| Crystal | Symmetry | Functional | Kurtz–Perry effective second-harmonic generation coefficient d_KP [pm/V] | Maximum SHG coefficient d for parallel pump and harmonic polarizations [pm/V] | Miller's delta [pm/V] |
|---|---|---|---|---|---|
| YInSeS | P6̄m2 | r2SCAN meta-GGA | 6.95 | 10.1 | 0.019 |
| Nb2O5 | P212121 | r2SCAN meta-GGA | 0.51 | 0.70 | 0.011 |
| Ag₂SiSe₃ | Cmc2₁ | r2SCAN meta-GGA | 26.2 | 29.7 | 0.091 |
| BaSrZnAs₂ | Cmc2₁ | r2SCAN meta-GGA | 12.2 | 21.4 | 0.020 |
| NaYMgWO₆ | P2₁ | r2SCAN meta-GGA | 0.80 | 1.48 | 0.031 |
| MgSiP₂ | Pna2₁ | r2SCAN meta-GGA | 20.2 | 31.3 | 0.068 |
| NaSm₃SiS₇ | P6₃ | r2SCAN meta-GGA | 1.66 | 3.13 | 0.011 |
| ZnGeAsP | I212121 | r2SCAN meta-GGA | 110 | 150 | 0.087 |